Simulation summary

r2SCAN gives Li2CdSnBr6 (No. 146) a cell volume V (hexagonal axes) of 830.8 Å³, a number of atoms in the cell of 30 and a volume per atom of 27.69 Å³.
HSE06+D3 predicts that GaS (No. 160) has a cell volume V (hexagonal axes) of 249.7 Å³ and a number of atoms in the cell of 12.
PBE gives TlCl (No. 216) a cell volume V (Z = 4) of 372.5 Å³.
r2SCAN predicts that K2SnCd2Te4 (No. 12) has a cell volume V (18 atoms) of 635.7 Å³.
r2SCAN+rVV10 gives Pb15OsTe24 (No. 1) a cell volume V (Z = 1) of 1334 Å³.
HSE06 predicts that Ba2YInAg2S2Se4 (No. 12) has a cell volume V of 616.8 Å³, a number of formula units Z of 2 and a volume per atom of 25.70 Å³.
r2SCAN predicts that Ge2ZnO3 (No. 12) has a cell volume V of 327.2 Å³ and a number of atoms in the cell of 24.
HSE06 gives HfPd3 (No. 221) a cell volume V (Z = 1) of 63.14 Å³ and a volume per atom of 15.79 Å³.